Simulation summary

Q: What does DFT-r2SCAN give for PaP3 (P63/mmc, #194)?
A: The volume of the unit cell (8 atoms) is 147.6 Å³.

Q: What does r2SCAN+rVV10 give for strontium disulfide (Pa-3, #205)?
A: The volume of the unit cell is 334.4 Å³ and the number of formula units Z is 4.

Q: What does DFT-r2SCAN give for BeCo2O4 (Fd-3m)?
A: The volume of the unit cell is 450.8 Å³ and the number of atoms in the cell is 56.

Task: estimate the DFT-PBEsol result for Cu2InGaO4 (P2/m, #10).
Answer: volume of the unit cell 98.22 Å³ and number of atoms in the cell 8

Q: What does PET-OMAD-S (machine-learned potential) give for Al2PAs (Cm)?
A: The volume of the unit cell is 345.9 Å³, the number of atoms in the cell is 16 and the volume per atom is 21.62 Å³.

Task: estimate the DFT-r2SCAN result for PtCu2Al (F-43m).
Answer: volume of the unit cell 209.3 Å³ and number of atoms in the cell 16

Task: estimate the DFT-PBEsol result for TiWGe2Si2 (C2, #5).
Answer: volume of the unit cell (Z = 2) 172.5 Å³ and volume per atom 14.37 Å³

Q: What does PET-OMAD-S (machine-learned potential) give for Sn3Ge3Se4Te2 (Cm, #8)?
A: The volume of the unit cell (24 atoms) is 618.9 Å³.